Computed values

Calculations on TlRb2Cl3 [P-3m1, trigonal] with r2SCAN+rVV10 yield a total magnetic moment per formula unit of 0.00 μB.
With r²SCAN, we obtain for RhBa2F8 [C2/m, monoclinic] a total magnetic moment per formula unit of 0.00 μB.
Calculations on Al(OH)2Br·2H2O [C2/c, monoclinic] with r2SCAN+rVV10 yield a total magnetic moment per formula unit of 0.00 μB.
Calculations on MnPb2CsBr8 [P-1, triclinic] with r2SCAN+U+rVV10 yield a total magnetic moment per formula unit of 4.00 μB.
With r2SCAN+rVV10, we obtain for NiBr4 [P-3m1, trigonal] (remark: the magnetic order is undecided) a total magnetic moment per formula unit of 2.0 μB.
With r²SCAN, we obtain for SnRuMn6 [Fm-3m, cubic] (remark: the magnetic order is undecided) a total magnetic moment per formula unit of 0.00 μB.
Calculations on CoCs2F5 [P4/mmm, tetragonal] with r²SCAN yield a total magnetic moment per formula unit of 0.00 μB.
Calculations on CoLaSi2O7 [Cmme, orthorhombic] with PBE+U yield a total magnetic moment per formula unit of 0.00 μB.
With r²SCAN, we obtain for CrY2SbO7 [Imma, orthorhombic] a total magnetic moment per formula unit of 3.00 μB.
Calculations on Co2SiO4 [Fd-3m] with r2SCAN+U (remark: the magnetic order is undecided) yield a total magnetic moment per formula unit of 6.00 μB.
With r2SCANh, we obtain for CaSn2Ge(SO4)6 [R3] a total magnetic moment per formula unit of 0.00 μB.
Calculations on L10 FeNi with PBEsol yield a total magnetic moment per formula unit of 3.14 μB.